Calculated properties

* AgGa2Sn2 (P4/mbm): DFT (r2SCAN) unit cell volume (10 atoms) 217.7 Å³
* Sn2HfTe6 (No. 164): vdW-DF3-opt2 unit cell volume (Z = 1) 282.2 Å³
* BaIr2P2 (P3221): DFT (r2SCAN) unit cell volume (15 atoms) 293.9 Å³, volume per atom 19.59 Å³
* InLa3C24 (No. 187): r2SCAN+rVV10 unit cell volume (28 atoms) 329.0 Å³
* GaBeCo2 (No. 225): DFT (LDA) unit cell volume (16 atoms) 158.4 Å³, volume per atom 9.897 Å³
* Ir2InCd (P4/mmm): DFT (r2SCAN) unit cell volume 66.34 Å³, number of atoms in the cell 4
* NbVO4 (No. 109): SevenNet-0 (machine-learned potential) unit cell volume (24 atoms) 280.2 Å³
* Ba2FePbS6 (P4/mmm): DFT (r2SCAN) unit cell volume (10 atoms) 250.9 Å³
* sodium holmium tetrafluoride (NaHoF4) (No. 125): r2SCAN+rVV10 unit cell volume (12 atoms) 152.4 Å³
* NbInP2O8 (No. 12): r2SCAN+rVV10 unit cell volume (Z = 2) 360.7 Å³, volume per atom 15.03 Å³
* Zn3Mg3S5Se (No. 8): DFT (r2SCAN) unit cell volume (24 atoms) 519.3 Å³
* Sn3GeS4Se4 (P222): r2SCAN+D3(BJ) unit cell volume 363.0 Å³, number of formula units Z 1
* potassium tetrafluoroargentate(II) (K2AgF4) (No. 65): DFT-PBE unit cell volume 276.4 Å³, number of formula units Z 2
* GaAg3Mg4 (No. 123): DFT (r2SCAN) unit cell volume (8 atoms) 145.2 Å³
* dolerophanite (copper(II) oxysulfate): BEEF-vdW unit cell volume 409.3 Å³, number of atoms in the cell 32, volume per atom 12.79 Å³
* PdFeRa2O6 (No. 160): r2SCAN+U unit cell volume (hexagonal axes, Z = 6) 850.8 Å³
* defect chalcopyrite mercury gallium sulfide (No. 82): DFT-PBE unit cell volume 335.1 Å³, number of atoms in the cell 14, volume per atom 23.94 Å³
* orthorhombic silicon(IV) sulfide: rev-vdW-DF2 unit cell volume 288.7 Å³, number of formula units Z 4
* AgPt6Hf (No. 123): DFT (r2SCAN) unit cell volume 126.9 Å³, number of atoms in the cell 8
* Ru3YB2 (No. 191): PET-OMAD-S (machine-learned potential) unit cell volume (Z = 1) 77.01 Å³
* TiWSi (Pnma): PET-OMat-S (machine-learned potential) unit cell volume 184.2 Å³, number of formula units Z 4, volume per atom 15.35 Å³
* Cu11Y3 (No. 71): DFT (r2SCAN) unit cell volume 432.6 Å³, number of formula units Z 2
* Sn2SSe (No. 166): DFT-PBEsol unit cell volume (hexagonal axes, 12 atoms) 299.4 Å³
* Cu2RhTi (No. 139): MACE-MPA-0 (machine-learned potential) unit cell volume 107.3 Å³, number of atoms in the cell 8